formula; symmetry; system; functional; remark; result
ordered Pd8Sb0.5P2.5; P-1; -; r²SCAN; -; "average Bader volume of Pd 15.4 Å3; average Bader volume of Sb 16.8 Å3; average Bader volume of P 12.8 Å3"
BaAg2GeTe3S; P1; -; HSE06 with spin–orbit coupling; -; "intrinsic conductivity normalised by the scattering time τ along the axis of highest σ at room temperature 4.8e-06 ×10¹⁸ per Ω m s; intrinsic conductivity normalised by the scattering time τ along the axis of highest σ at 600 K 0.0069 ×10¹⁸ per Ω m s; intrinsic conductivity normalised by the scattering time τ along the axis of highest σ at 900 K 0.098 ×10¹⁸ per Ω m s; σ2/τ (undoped, 300 K) 3.5e-06 ×10¹⁸ per Ω m s; σ2/τ (undoped, 600 K) 0.0052 ×10¹⁸ per Ω m s; σ2/τ (undoped, 900 K) 0.075 ×10¹⁸ per Ω m s"
(10-11)-oriented ordered Hf0.75Zr0.25N surface; P6_3/mmc; outermost layer N (out of HfN2), subsurface Hf (out of HfN2), Zr (out of ZrN), N (out of ZrN), N, N (out of HfN2), Hf, Hf, HfN (out of HfN2), ZrN, Hf, N (out of ZrN) and N and, on the other side, outermost layer Zr (out of ZrN), subsurface N, N (out of HfN2), Hf, HfN (out of HfN2), Zr (out of ZrN), Hf, N (out of ZrN), N, 2 N (out of HfN2), Hf, Hf, Hf, HfN (out of HfN2) and N; r²SCAN; -; "mean surface energy γ 2.23 J/m²; average isotropic surface stress (positive = tensile) 4.1 N/m"
SnSiC; P-3m1; -3% uniaxial strain along [1-100]; GGA-PBEsol; -; lowest q = 0 optical phonon frequency ν_opt (minus sign if imaginary) 68.44 cm-1
MnFe3B4; Pmm2; -; GGA-PBEsol; -; "spin-resolved e-ph coupling parameter λ (minority spin) 0.83; transport e-ph coupling strength of minority-spin electrons 0.96"
ordered Ge0.4Sn0.6; Imma; -; PET-OMAD-S (machine-learned potential); -; "G_Hill 21.92 GPa; modulus of elasticity (Hill average) 56.91 GPa; Hill-averaged Poisson ratio 0.298; Vickers hardness predicted by an empirical model 3.310 GPa; longitudinal sound speed in the polycrystalline material 3.691 km/s; isotropic aggregate VS 1.980 km/s"
Ca3Al2O6; I4/mmm; O interstitial (O_i); r²SCAN with HSE06 band edges; further charges may be stable; FWHM at room temperature of the luminescence from electron capture by a centre of charge -1 0.73 eV
CaGe(BO3)2; R-3; -; r²SCAN; -; magnetic moment per atom 0.00 μB per atom